DFT results

tetragonal SnGe2 (I41/amd, No. 141) was studied in MACE-MPA-0 (machine-learned potential), where its E_form equals 0.06 eV atom⁻¹. Within r2SCAN, monoclinic Li2Cu2PuS4 (C2/m, No. 12) is found to have an E_form of -1.19 eV atom⁻¹. Within HSE06, rhombohedral RbLuO2 (R-3m, No. 166) is found to have an E_form of -2.74 eV atom⁻¹. tetragonal ScPt2Ga7 (I4/mmm, No. 139) was studied in MS2 (remark: doubtful: it includes the strain energy of another functional's geometry), where its E_form equals -0.60 eV atom⁻¹.